{"compound": "tetragonal GaAlCuAgTe4", "space_group": "I-4, No. 82", "method": "PBE0", "volume of the unit cell [Å³]": 465.6, "number of atoms in the cell": 16}
{"compound": "trigonal Zr5N6", "space_group": "P-3m1, No. 164", "method": "r2SCAN meta-GGA", "volume of the unit cell (Z = 1) [Å³]": 135.1, "volume per atom [Å³]": 12.28}
{"compound": "WTiS2Te2", "space_group": "P-6m2", "method": "optB88-vdW", "unit cell volume [Å³]": 136.4, "number of atoms in the cell": 6}
{"compound": "tetragonal Au2LaSi2", "space_group": "I4/mmm, No. 139", "method": "r2SCAN meta-GGA", "cell volume V [Å³]": 201.9, "number of atoms in the cell": 10}
{"compound": "cubic Re3La2O9", "space_group": "I23, No. 197", "method": "HSE06 hybrid DFT", "unit cell volume [Å³]": 741.4, "number of atoms in the cell": 56}
{"compound": "orthorhombic Ga2STe2", "space_group": "Imm2, No. 44", "method": "HISS", "cell volume V (Z = 2) [Å³]": 288.1}
{"compound": "wurtzite CdSe", "method": "r2SCAN meta-GGA", "cell volume V (Z = 2) [Å³]": 115.7}
{"compound": "rhombohedral InB4NAs4", "space_group": "R3m, No. 160", "method": "DFT-LDA", "unit cell volume (hexagonal axes) [Å³]": 414.7, "number of formula units Z": 3, "volume per atom [Å³]": 13.82}
{"compound": "ZrCu4Sn", "space_group": "F-43m", "method": "r2SCAN meta-GGA", "unit cell volume (Z = 4) [Å³]": 354.2}
{"compound": "ZnFeO2", "space_group": "Fdd2", "method": "r2SCAN+U", "unit-cell volume (32 atoms) [Å³]": 387.5}
{"compound": "monoclinic Ga2In2S5Se", "space_group": "C2, No. 5", "method": "r2SCAN meta-GGA", "unit cell volume [Å³]": 415.8, "number of formula units Z": 2}
{"compound": "monoclinic Cr3KO8", "space_group": "C2/m, No. 12", "method": "CHGNet 0.3.0 (machine-learned potential)", "volume of the conventional unit cell (24 atoms) [Å³]": 381.5}
{"compound": "cubic MnCs2I6", "space_group": "Fm-3m, No. 225", "method": "r2SCAN+U", "volume of the conventional unit cell [Å³]": 1531, "number of atoms in the cell": 36, "volume per atom [Å³]": 42.53}
{"compound": "Ir5Bi", "space_group": "P-1", "method": "r2SCAN meta-GGA", "unit-cell volume (Z = 12) [Å³]": 1317}
{"compound": "triclinic Ta2NdRbO6", "space_group": "P1, No. 1", "method": "r2SCAN meta-GGA", "unit cell volume [Å³]": 1248, "number of atoms in the cell": 80, "volume per atom [Å³]": 15.60}
{"compound": "rhombohedral Zn3Cd4Se7", "space_group": "R3m, No. 160", "method": "r2SCAN meta-GGA", "cell volume (hexagonal axes, Z = 3) [Å³]": 1098, "volume per atom [Å³]": 26.14}
{"compound": "monoclinic SiO2", "space_group": "C2, No. 5", "method": "DFT (PBEsol)", "cell volume [Å³]": 417.1, "number of formula units Z": 8, "volume per atom [Å³]": 17.38}
{"compound": "orthorhombic AuNa2KO2", "space_group": "Pnnm, No. 58", "method": "r2SCAN meta-GGA", "cell volume (Z = 2) [Å³]": 214.3}
{"compound": "monoclinic C7H4Cl2O", "space_group": "P21, No. 4", "method": "r2SCAN+D3(BJ)", "unit cell volume [Å³]": 342.6, "number of formula units Z": 2, "volume per atom [Å³]": 12.24}
{"compound": "trigonal Y4O", "space_group": "P-3m1, No. 164", "method": "r2SCAN meta-GGA", "unit cell volume [Å³]": 405.2, "number of formula units Z": 3, "volume per atom [Å³]": 27.01}
{"compound": "hexagonal AlGaIn2S6", "space_group": "P-6m2, No. 187", "method": "PW91", "unit cell volume [Å³]": 214.9, "number of formula units Z": 1}
{"compound": "Mo2SiSe4S2", "space_group": "Pc", "method": "r2SCAN meta-GGA", "conventional cell volume (Z = 4) [Å³]": 902.5, "volume per atom [Å³]": 25.07}
{"compound": "monoclinic SrNa2Br2Cl2", "space_group": "C2/m, No. 12", "method": "r2SCAN+rVV10", "cell volume V [Å³]": 401.7, "number of atoms in the cell": 14, "volume per atom [Å³]": 28.69}
{"compound": "monoclinic AlZnAuTi", "space_group": "P2/m, No. 10", "method": "PET-OMAD-S (machine-learned potential)", "unit cell volume (4 atoms) [Å³]": 61.36}
{"compound": "spinel In2MgS4", "method": "r2SCAN meta-GGA", "unit cell volume (Z = 8) [Å³]": 1258, "volume per atom [Å³]": 22.46}
{"compound": "rhombohedral HfAc2CaO6", "space_group": "R3, No. 146", "method": "HSE06 hybrid DFT", "unit cell volume (hexagonal axes) [Å³]": 460.8, "number of formula units Z": 3, "volume per atom [Å³]": 15.36}
{"compound": "La2CuAlO6", "space_group": "R32", "method": "r2SCAN+U", "unit cell volume (hexagonal axes) [Å³]": 675.0, "number of atoms in the cell": 60}
{"compound": "tetragonal Y5CSe4", "space_group": "I4/m, No. 87", "method": "r2SCAN+D3(BJ)-ATM", "conventional cell volume (20 atoms) [Å³]": 446.6}
{"compound": "NbRu5Si4", "space_group": "P4/mmm", "method": "DFT (PBEsol)", "unit cell volume (Z = 1) [Å³]": 129.1}
{"compound": "monoclinic In2Te3", "space_group": "P21/m, No. 11", "method": "vdW-DF", "cell volume [Å³]": 394.9, "number of formula units Z": 2}
{"compound": "monoclinic Ga2In2As3P", "space_group": "C2, No. 5", "method": "SCAN+rVV10", "cell volume [Å³]": 391.5, "number of formula units Z": 2}
{"compound": "trigonal AlIn5N3Sb3", "space_group": "P3m1, No. 156", "method": "r2SCAN meta-GGA", "unit cell volume (Z = 1) [Å³]": 272.4}